DFT results

Q: What does r2SCAN+U give for SrCrF4 in C2/c?
A: The E above hull is 37 meV per atom and the crystallographic density D_x is 4.06 g cm⁻³.
In the lab, SrCrF4 (I-4c2) shows a density of 4.07 g/cm³ (X-ray density, X-ray diffraction).

Q: What does r2SCAN+rVV10 give for Rb2PmUTe4 in P2/m (remark: 4f levels left out)?
A: The E above hull is 0.0 meV per atom, the crystallographic density D_x is 5.70 g cm⁻³ and the total mag. moment w/o 4f contribution is 3 μB per formula unit.

Task: estimate the r2SCAN+U result for Ba2CeNiO5 in Cmc21.
Answer: E above hull 99 meV per atom and crystallographic density D_x 6.11 g cm⁻³

Task: estimate the r2SCAN+U result for Co3Cr3Sb2O16 in P1.
Answer: E above hull 167 meV per atom, crystallographic density D_x 5.37 g cm⁻³ and E_form (SOC) -1.497 eV/atom

Task: estimate the DFT-r2SCAN result for Ba2CaAmO6 in P21/c.
Answer: E above hull 0.0 meV per atom, E_coh per atom 5.44 eV/atom, crystallographic density D_x 6.76 g cm⁻³ and E_form (SOC) -2.973 eV/atom

Task: estimate the r2SCAN+rVV10 result for Rb3TeF in Pm-3m.
Answer: E above hull 0.0 meV per atom, E_coh per atom 3.12 eV/atom, crystallographic density D_x 4.09 g cm⁻³ and E_form (SOC) -1.939 eV/atom

Q: What does DFT-r2SCAN give for RuSbO4 in P2/c?
A: The E above hull is 79 meV per atom, the E_coh per atom is 4.64 eV/atom, the crystallographic density D_x is 7.10 g cm⁻³ and the E_form (SOC) is -1.270 eV/atom.

Q: What does DFT-r2SCAN give for Li2AgCuS2 in Ibam?
A: The E above hull is 29 meV per atom, the E_coh per atom is 3.46 eV/atom and the crystallographic density D_x is 4.08 g cm⁻³.

Q: What does r2SCAN+rVV10 give for CH6Cl3PZn in P1?
A: The E above hull is 0.0 meV per atom, the E_coh per atom is 3.18 eV/atom and the crystallographic density D_x is 2.09 g cm⁻³.

Q: What does DFT-r2SCAN give for TlRu(SO4)2 in R-3?
A: The E above hull is 0.0 meV per atom, the E_coh per atom is 4.39 eV/atom, the crystallographic density D_x is 4.96 g cm⁻³ and the E_form (SOC) is -1.286 eV/atom.

Task: estimate the DFT-r2SCAN result for PtGeAs in Pbca.
Answer: E above hull 0.0 meV per atom, E_coh per atom 4.61 eV/atom, crystallographic density D_x 10.54 g cm⁻³ and E_form (SOC) -0.460 eV/atom

Q: What does r2SCAN+rVV10 give for Y2GeI2 in R-3m?
A: The E above hull is 0.0 meV per atom, the E_coh per atom is 4.58 eV/atom, the crystallographic density D_x is 5.16 g cm⁻³ and the E_form (SOC) is -1.438 eV/atom.

Task: estimate the DFT-r2SCAN result for RaHfSi3O9 in P-6c2.
Answer: E above hull 0.0 meV per atom, E_coh per atom 6.69 eV/atom, crystallographic density D_x 5.17 g cm⁻³ and E_form (SOC) -3.298 eV/atom

Q: What does r2SCAN+rVV10 give for C12H16CdN2O8 in C2/m?
A: The E above hull is 139 meV per atom, the E_coh per atom is 4.75 eV/atom and the crystallographic density D_x is 1.96 g cm⁻³.

Task: estimate the DFT-r2SCAN result for LaGaIrO6 in P-31c.
Answer: E above hull 11 meV per atom, E_coh per atom 5.40 eV/atom, crystallographic density D_x 6.91 g cm⁻³ and E_form (SOC) -1.977 eV/atom

Q: What does r2SCAN+U+rVV10 give for K2NiI2Br2 in Fmmm?
A: The E above hull is 130 meV per atom, the crystallographic density D_x is 3.66 g cm⁻³ and the E_form (SOC) is -1.115 eV/atom.

Task: estimate the r2SCAN+rVV10 result for Rb5AgPoO2 in P4/mmm.
Answer: E above hull 0.0 meV per atom, E_coh per atom 2.79 eV/atom, crystallographic density D_x 4.22 g cm⁻³ and E_form (SOC) -1.053 eV/atom

Task: estimate the r2SCAN+rVV10 result for Ac2NpN2Te2 in C2/m.
Answer: E above hull 0.0 meV per atom, E_coh per atom 5.72 eV/atom, crystallographic density D_x 8.77 g cm⁻³ and E_form (SOC) -1.821 eV/atom

Task: estimate the DFT-r2SCAN result for TlBeInF4 in P21/m.
Answer: E above hull 20 meV per atom, E_coh per atom 4.28 eV/atom, crystallographic density D_x 5.76 g cm⁻³ and E_form (SOC) -2.569 eV/atom

Task: estimate the r2SCAN+rVV10 result for CuCdBr4 in P21/c.
Answer: E above hull 29 meV per atom, E_coh per atom 2.60 eV/atom and crystallographic density D_x 5.18 g cm⁻³

Q: What does r2SCAN+U give for Li2CuBr4 in C2/m?
A: The E above hull is 21 meV per atom and the crystallographic density D_x is 4.07 g cm⁻³.

Task: estimate the r2SCAN+rVV10 result for K2SrMgCl6 in P21/c.
Answer: E above hull 29 meV per atom, E_coh per atom 3.81 eV/atom and crystallographic density D_x 2.46 g cm⁻³

Task: estimate the r2SCAN+rVV10 result for technetium tetraiodide in P2/c.
Answer: E above hull 0.0 meV per atom, E_coh per atom 2.71 eV/atom, crystallographic density D_x 5.55 g cm⁻³ and E_form (SOC) -0.208 eV/atom

Q: What does r2SCAN+rVV10 give for K3TiCl7 in Cm?
A: The E above hull is 76 meV per atom, the E_coh per atom is 3.63 eV/atom and the crystallographic density D_x is 2.20 g cm⁻³.

Q: What does DFT-r2SCAN give for Pd3V2S8 in Pbam?
A: The E above hull is 39 meV per atom, the E_coh per atom is 4.15 eV/atom and the crystallographic density D_x is 4.48 g cm⁻³.

Task: estimate the DFT-r2SCAN result for CaBe2As2 in P-3m1.
Answer: E above hull 0.0 meV per atom, E_coh per atom 3.84 eV/atom and crystallographic density D_x 3.92 g cm⁻³

Task: estimate the r2SCAN+U+rVV10 result for Rb3VCl7 in P4/mbm.
Answer: E above hull 42 meV per atom and crystallographic density D_x 2.93 g cm⁻³

Task: estimate the DFT-r2SCAN result for La4N2S in C2/m.
Answer: E above hull 72 meV per atom, E_coh per atom 5.55 eV/atom and crystallographic density D_x 6.06 g cm⁻³

Task: estimate the r2SCAN+rVV10 result for C8H11Cl2O2PPd in P-1.
Answer: E above hull 154 meV per atom, E_coh per atom 4.49 eV/atom and crystallographic density D_x 2.07 g cm⁻³

Task: estimate the r2SCAN+U result for Sr2NiIrO6 in Fm-3m.
Answer: E above hull 8 meV per atom, crystallographic density D_x 7.11 g cm⁻³ and E_form (SOC) -2.011 eV/atom

Q: What does DFT-r2SCAN give for CuCd2(AsO4)2 in P-1?
A: The E above hull is 0.0 meV per atom, the E_coh per atom is 3.98 eV/atom and the crystallographic density D_x is 5.30 g cm⁻³.

Q: What does r2SCAN+rVV10 give for Cs2NaSe2 in C2/m?
A: The E above hull is 69 meV per atom, the E_coh per atom is 2.82 eV/atom and the crystallographic density D_x is 4.06 g cm⁻³.